Computed values

Cu3RuLa2 (R-3m) was studied in SevenNet-0 (machine-learned potential), where its unit cell volume (hexagonal axes, Z = 3) equals 331.6 Å³.
PuMn2RbBr8 (P-3) was studied in r2SCAN+U+rVV10, where its unit cell volume (Z = 1) equals 403.0 Å³.
Cu2CdO3 (Pmmn) was studied in DFT-PBEsol, where its conventional cell volume (12 atoms) equals 141.0 Å³.
ZnHgCd2Se4 (Amm2) was studied in PET-OMat-S (machine-learned potential), where its conventional cell volume equals 455.6 Å³ and its number of formula units Z equals 2.
MoW3GeSi7 (P4mm) was studied in DFT-r2SCAN, where its unit-cell volume equals 163.3 Å³, its number of atoms in the cell equals 12 and its volume per atom equals 13.61 Å³.
AlZn3 (Cmmm) was studied in DFT-r2SCAN, where its volume of the conventional unit cell equals 118.8 Å³ and its number of formula units Z equals 2.
Sb2InGaS6 (R3) was studied in DFT-HSE06, where its unit cell volume (hexagonal axes) equals 720.1 Å³, its number of atoms in the cell equals 30 and its volume per atom equals 24.00 Å³.
Rh3Sr2As3 (Immm) was studied in DFT-r2SCAN, where its conventional cell volume equals 642.6 Å³, its number of formula units Z equals 4 and its volume per atom equals 20.08 Å³.
Within r2SCAN+rVV10, ScInSb2 (P1) is found to have a unit cell volume of 2372 Å³ and a number of atoms in the cell of 80.
Within r2SCAN+rVV10, TaTeCl9 (C2/c) is found to have a conventional cell volume (88 atoms) of 2462 Å³.
Al2Sc3N5 (Immm) was studied in DFT-PBEsol, where its unit cell volume equals 201.3 Å³ and its number of formula units Z equals 2.
Within DFT-r2SCAN, MoSr2Na2O6 (C2/m) is found to have a unit cell volume of 350.9 Å³, a number of atoms in the cell of 22 and a volume per atom of 15.95 Å³.
BaPdO3 (P6322) was studied in SevenNet-l3i5 (machine-learned potential), where its unit cell volume (Z = 2) equals 180.2 Å³ and its volume per atom equals 18.02 Å³.
PtNi3 (R-3m) was studied in EAM (force field), where its cell volume (hexagonal axes) equals 141.5 Å³ and its number of formula units Z equals 3.
Within BEEF-vdW, UAl3 (Pm-3m) is found to have a unit cell volume (4 atoms) of 78.96 Å³.
BiSn2SbS5 (Cmc21) was studied in PET-OMat-S (machine-learned potential), where its cell volume equals 988.0 Å³ and its number of formula units Z equals 4.
Within rVV10, NiAgC4N4 (Cmcm) is found to have a cell volume V (40 atoms) of 661.8 Å³.
Within DFT-r2SCAN, AgPd3Ta2 (P4mm) is found to have a cell volume V (6 atoms) of 96.49 Å³.
rock-salt neodymium mononitride was studied in r2SCAN+D3, where its unit-cell volume (Z = 4) equals 135.8 Å³.
C13H15N3O2 (P21/m) was studied in r2SCAN+rVV10, where its unit cell volume equals 568.3 Å³ and its number of atoms in the cell equals 66.
Bi2PbCd (I-42d) was studied in DFT-r2SCAN, where its cell volume equals 637.4 Å³, its number of formula units Z equals 4 and its volume per atom equals 39.84 Å³.
In3YLa2S6 (C2/m) was studied in DFT-PBEsol, where its cell volume (24 atoms) equals 637.3 Å³.
Within DFT-r2SCAN, Mg2TeS (Pm) is found to have a cell volume of 332.5 Å³ and a number of formula units Z of 3.
Within MACE-MPA-0 (machine-learned potential), 4H-carborundum is found to have a conventional cell volume of 84.64 Å³ and a number of formula units Z of 4.